Computed values

We ran SevenNet-0 (machine-learned potential) on Al3Ni2Pt (Cmmm, #65) and found that its unit cell volume is 156.6 Å³, its number of atoms in the cell is 12 and its volume per atom is 13.05 Å³. We ran EAM (force field) on hcp Ta (remark: doubtful: it relaxed to a cell whose proportions differ from the given one's by over 8%) and found that its volume of the unit cell (2 atoms) is 35.49 Å³.